DFT results

- pyrite-type palladium diselenide: DFT-PBE cell volume 246.5 Å³, number of atoms in the cell 12
- rhombohedral ZnCd3Te3Se (R3m, No. 160): Stillinger-Weber (force field) cell volume (hexagonal axes) 741.1 Å³, number of formula units Z 3